β-HgS in F-43m, Cl_S center by r2SCAN+rVV10 with HSE06 band edges -> ε(0/+) − Ev 0.39 eV, Ec − ε(0/+) 0.00 eV
yttrium phosphide (YP5) in P2_1/m, Si_P center, Wyckoff position 4f (0.38, 0.59, 0.05) by r2SCAN with HSE06 band edges -> ε(−/0) − Ev 0.28 eV, Ec − ε(−/0) 0.42 eV
lanthanum thulium oxide (LaTmO3) in Pnma, La_Tm center by DD-RSH-CAM (remark: 4f levels left out) -> ε(−/0) − Ev 6.29 eV, Ec − ε(−/0) 1.46 eV, ε(2−/−) − Ev 6.47 eV, Ec − ε(2−/−) 1.27 eV, ε(3−/2−) − Ev 6.54 eV, Ec − ε(3−/2−) 1.21 eV
β-Ca3Al2N4, Al_Ca center, on the 4e position, fractional coordinates 0, 0.1, 0.25 by HSE06 -> ε(0/+) − Ev 2.91 eV, Ec − ε(0/+) 0.83 eV, ε(−/0) − Ev 3.25 eV, Ec − ε(−/0) 0.50 eV
alpha-Al2O3 in R-3c, Ca on Al's site next to Cl on O's site by HSE06 (remark: Ca_Al–Cl_O(-2) has rearranged away from the named sites; the host may rearrange around Ca_Al–Cl_O(-2); at or just beyond a band edge in HSE06) -> ε(2−/0) − Ev 8.16 eV, Ec − ε(2−/0) -0.05 eV
ferroelectric LiTaO3, Li_i center by HSE06 (remark: further charges may be stable) -> ε(0/+) − Ev 4.93 eV, Ec − ε(0/+) 0.47 eV
marrite (AgPbAsS3), Vac_As center by HSE06 -> ε(+/2+) − Ev 0.18 eV, Ec − ε(+/2+) 1.90 eV, ε(−/+) − Ev 1.20 eV, Ec − ε(−/+) 0.89 eV, ε(3−/−) − Ev 1.38 eV, Ec − ε(3−/−) 0.71 eV
ordered Hg0.125Cd0.875Te in F-43m, H_i center by DD-RSH-CAM -> ε(−/+) − Ev 1.37 eV, Ec − ε(−/+) 0.27 eV
zinc-blende GaAs in F-43m, vacancy of As next to interstitial H by r2SCAN (remark: v_As–H_i can rearrange into a lower defect) -> ε(0/2+) − Ev 0.34 eV
Cu2CdGeTeSe3 in Cm, N_Te center by HSE06 -> ε(−/0) − Ev 0.04 eV, Ec − ε(−/0) 0.76 eV
NaRhZrO4 in Imma, Rh on Zr's site by HSE06 -> ε(−/0) − Ev 0.58 eV, Ec − ε(−/0) 2.50 eV, ε(2−/−) − Ev 2.39 eV, Ec − ε(2−/−) 0.69 eV
β-Si3N4, O_i-O_i complex by HSE06 (remark: O_i–O_i(-4) may not be converged; O_i–O_i can rearrange into a lower defect) -> ε(4−/2−) − Ev 3.99 eV, Ec − ε(4−/2−) 1.78 eV